Compound; Symmetry; System; Functional; Remark; Result
YAuS2; R-3m; Au vacancy; HSE06; -; "(-/0) acceptor level above the valence band 0.08 eV; (-/0) acceptor level below the conduction band 2.67 eV"
MnAg2K3Br9; P-3m1; -; r²SCAN+U+rVV10; -; "average QTAIM atomic volume of K 24.4 Å³; average QTAIM atomic volume of Ag 16.8 Å³; average QTAIM atomic volume of Mn 11.1 Å³; average QTAIM atomic volume of Br 36.5 Å³"
sulvanite copper niobium selenide; -; -; r²SCAN+SOC; -; carrier concentration n = p in the undoped material at 900 K 2.6e+16 cm^-3
MoW2Se4S2; P3m1; -; r²SCAN+rVV10; -; "average partial charge on tungsten by Bader partitioning 1.32 e; average partial charge on molybdenum by Bader partitioning 1.04 e; average partial charge on selenium by Bader partitioning -0.55 e; average partial charge on sulfur by Bader partitioning -0.75 e"
Ti2MoCo; P4/mmm; -; rev-vdW-DF2; -; "mean density of states in a window of roughly ±0.4 eV centred on EF 0.943 states/eV per atom; degree of spin polarisation around EF -1.76 %; highest spin magnetic moment among all atomic sites 0.390 Bohr magnetons"
ordered ZnS0.4Se0.2Te0.4; Cm; -; PBEsol; -; electron effective mass m* 0.11 mₑ
ZnCuF4; Cmmm; -; HSE06; -; calculated bandgap 3.98 eV
zinc-blende GaAs; F-43m; O on As's site next to Se on As's site; r2SCAN; the host may rearrange around O_As–Se_As(0); metastable (0/+) donor level above the valence band -0.06 eV
MoPuF6; C2/m; -; r²SCAN+U; -; "energy above the hull (EAH) 95 meV atom⁻¹; volumetric mass density 6.77 g/cm^3"
ZnAuYLa; P4mm; -; r2SCAN; -; "PDOS(EF) of lanthanum 5d orbitals per eV per atom of La 0.84; PDOS(EF) of lanthanum 4f orbitals per eV per atom of La 0.12; PDOS(EF) of yttrium 4d orbitals per eV per atom of Y 0.69; PDOS(EF) of gold 5d orbitals per eV per atom of Au 0.068; PDOS(EF) of zinc 3d orbitals per eV per atom of Zn 0.010"
I4/mmm TiAl3(112)/P-31m Ta2N(10-10) stack; -; -; r²SCAN+rVV10; -; "ideal work of separation (W_sep) 3.92 J/m^2; shortest interatomic distance across the interface 2.10 Å; V_CPD 0.0193 eV"
Zn6MgSr2; P-3m1; -; r2SCAN; -; "electric field gradient (EFG) Vzz at strontium nuclei -0.89 ×10²¹ V/m²; asymmetry parameter of the electric field gradient at Sr 0.00; absolute value of the nuclear quadrupole coupling constant of strontium 6.54 MHz; highest-frequency Sr NQR line 1.09 MHz; electric field gradient (EFG) Vzz at magnesium nuclei 0.20 ×10²¹ V/m²; asymmetry parameter of the electric field gradient at Mg 0.00"
Ag6CaO8; Fm-3m; -; HSE06; -; calculated bandgap 0.00 eV
LaC2IO6; C2/c; -; r2SCAN; -; "effective hole mass parallel to a 5.9 mₑ; hole effective mass along [010] 6.8 mₑ; out-of-plane hole effective mass (⊥ ab) 16 mₑ"
strontium orthoarsenate (Sr3(AsO4)2); R-3m; hole transport; r²SCAN+SOC; -; "S at carrier concentration 1e+18 cm⁻³ and T = 600 K 811 μV K⁻¹; S at carrier concentration 1e+19 cm⁻³ and T = 600 K 613 μV K⁻¹; S at carrier concentration 1e+20 cm⁻³ and T = 600 K 415 μV K⁻¹; S at carrier concentration 1e+21 cm⁻³ and T = 600 K 222 μV K⁻¹"
AuSb; P6_3/mmc; (0001) surface; r²SCAN+rVV10; -; surface energy 0.54 J/m^2